Calculated properties

| Compound | System | Functional | Remark | Standard deviation over sites of the vertical level above valence band (charge +1 to +2) [eV] |
|---|---|---|---|---|
| amorphous O₆₀In₄₀ | selenium on the indium site | HSE06 | this method missed its lab check; a learned potential made the glass; only 2 of 6 sites gave a value | 0.08 |